Task: estimate the GGA-PBE result for PtMnHf [P-62c, no. 190].
Answer: net magnetic moment per formula unit 0.00 μB

Task: estimate the GGA-PBEsol result for Rh2UGe2 [P4/nmm, no. 129] (remark: not the ground state).
Answer: magnetic moment 1.97 μB/formula unit